## In2CrTeO8 (Cmmm)
GGA-PBEsol results
electronic DOS in a window of about ±0.4 eV centered on the Fermi energy: 0.202 states/eV per atom
spin polarization around the Fermi energy: 84.62 %
maximum spin magnetic moment on a single atom: 1.969 μB

## ZrCr2Al4 (I4/mmm), point defect Cr_Al^{0}, 28-atom cell
r²SCAN results
electronic DOS in a window of about ±0.4 eV centered on the Fermi energy: 0.638 states/eV per atom